First-principles data

trigonal Ge2As2Se5 (P-3m1), As-site vacancy | HSE06 hybrid DFT (remark: By its imaginary polar vibration the perfect crystal would distort at 0 K, and these numbers are for the undistorted form) | trap level Et − Ev (0/-) 0.00 eV | trap depth Ec − Et (0/-) 0.74 eV | trap level Et − Ev (-/2-) 0.00 eV | trap depth Ec − Et (-/2-) 0.74 eV | trap level Et − Ev (2-/3-) 0.00 eV | trap depth Ec − Et (2-/3-) 0.74 eV
triclinic PdVF6 (palladium vanadium fluoride) (P-1) | r2SCAN+U | phonon free energy at 50 K 54 meV/atom | phonon free energy at 100 K 51 meV/atom | phonon free energy at 200 K 39 meV/atom | phonon free energy at 298 K 19 meV/atom | phonon free energy at 600 K -83 meV/atom | phonon free energy at 1000 K -275 meV/atom
scheelite-type rubidium pertechnetate (I4_1/a) | r2SCAN meta-GGA | formation enthalpy -1.85 eV per atom
tetragonal SrRhSn3 intermetallic (I4mm) | r2SCAN meta-GGA | g(EF) 0.35 per eV per atom